Calculated properties

We ran DFT (r2SCAN) on fluorite-type Al2Pt (Fm-3m) and found that its unit cell volume (12 atoms) is 205.4 Å³.
We ran DFT (r2SCAN) on MgRb2O2 (Ibam) and found that its conventional cell volume (Z = 4) is 379.0 Å³.
We ran DFT (r2SCAN) on Ti12Bi4N9 (C2/m) and found that its unit cell volume is 759.0 Å³ and its number of atoms in the cell is 50.
When Sn2HfBa3O9 (P4/mmm) is calculated with DFT (r2SCAN), the unit cell volume (15 atoms) is 214.0 Å³ and the volume per atom is 14.26 Å³.
We ran DFT (PBEsol) on Zr3O (R-3c) and found that its unit cell volume (hexagonal axes, 24 atoms) is 418.6 Å³ and its volume per atom is 17.44 Å³.
When MoNb5CN5 (P3m1) is calculated with PET-OMat-S (machine-learned potential), the cell volume is 132.7 Å³ and the number of atoms in the cell is 12.
We ran DFT (r2SCAN) on GaInAg2S4 (I-4) and found that its unit cell volume is 368.6 Å³, its number of formula units Z is 2 and its volume per atom is 23.04 Å³.
We ran r2SCAN+SOC on NbW2MoSi8 (Cmmm) and found that its unit-cell volume is 328.2 Å³ and its number of atoms in the cell is 24.
We ran DFT (PBE) on Ta2GeSi3 (P4mm) and found that its volume of the conventional unit cell is 91.25 Å³, its number of atoms in the cell is 6 and its volume per atom is 15.21 Å³.
We ran rev-vdW-DF2 on cubic Laves phase Al2Yb and found that its unit cell volume (24 atoms) is 480.0 Å³.
We ran DFT (PBEsol) on ordered Hg0.6Zn0.4S (Cm) and found that its conventional cell volume (20 atoms) is 454.9 Å³.
When Ir9W9B2 (Imm2) is calculated with DFT (PBE), the conventional cell volume is 573.6 Å³, the number of formula units Z is 2 and the volume per atom is 14.34 Å³.
When PbCdNi2 (P-6m2) is calculated with DFT (PBE), the cell volume is 219.5 Å³ and the number of formula units Z is 3.
When NiSi (P63/mmc) is calculated with DFT (PBEsol), the unit cell volume (4 atoms) is 49.78 Å³.
We ran DFT (r2SCAN) on GaNiPdAs (Pmn21) and found that its unit cell volume (Z = 2) is 119.2 Å³.
When BeGeAs2 (I-42d) is calculated with HSE06+D3, the unit cell volume (16 atoms) is 302.7 Å³ and the volume per atom is 18.92 Å³.
We ran DFT (r2SCAN) on CuKS2 (P4/mbm) and found that its volume of the conventional unit cell is 183.5 Å³, its number of atoms in the cell is 8 and its volume per atom is 22.94 Å³.
When BiAgRb2 (Cmcm) is calculated with PET-OMat-S (machine-learned potential), the volume of the unit cell is 667.3 Å³ and the number of atoms in the cell is 16.
When Au4Pt4Rh (I4/mmm) is calculated with DFT (PBEsol), the unit-cell volume is 282.6 Å³ and the number of atoms in the cell is 18.
When Au7PdRh (Imm2) is calculated with DFT (r2SCAN), the conventional cell volume is 302.6 Å³ and the number of formula units Z is 2.
When K2CdHgCl6 (P4/mmm) is calculated with SevenNet-l3i5 (machine-learned potential), the unit cell volume is 299.1 Å³ and the number of formula units Z is 1.
When Al2InAs3 (Cc) is calculated with r2SCAN+rVV10, the cell volume V (Z = 4) is 583.7 Å³.
When Hf3Zr9O4 (R32) is calculated with DFT (r2SCAN), the conventional cell volume (hexagonal axes) is 852.5 Å³ and the number of atoms in the cell is 48.
We ran PBEsol+U on YPrH6 (P4/mmm) and found that its cell volume V (8 atoms) is 73.05 Å³ and its volume per atom is 9.131 Å³.
When MoW2Ta3 (P3m1) is calculated with DFT (PBEsol), the cell volume (6 atoms) is 98.59 Å³.
We ran PET-OMAD-S (machine-learned potential) on Ag (Fm-3m) and found that its volume of the unit cell is 66.41 Å³ and its number of atoms in the cell is 4.
We ran HISS on In3GaAsBi3 (R3m) and found that its unit cell volume (hexagonal axes) is 801.8 Å³ and its number of formula units Z is 3.
We ran hybrid DFT (HSE06) on Hg2SnGeSb4 (I-4) and found that its unit cell volume is 528.8 Å³ and its number of atoms in the cell is 16.
We ran PET-OMAD-S (machine-learned potential) on B3PAsSb (P3m1) and found that its unit cell volume (6 atoms) is 85.58 Å³.
When Zr4Se5S3 (Pm) is calculated with r2SCAN+D3(BJ), the unit cell volume is 298.9 Å³ and the number of formula units Z is 1.
When Zn5CaO6 (P31m) is calculated with DFT (r2SCAN), the unit cell volume (Z = 1) is 150.9 Å³ and the volume per atom is 12.57 Å³.
When W2MgCdO8 (P2) is calculated with DFT (LDA), the unit cell volume is 137.3 Å³ and the number of formula units Z is 1.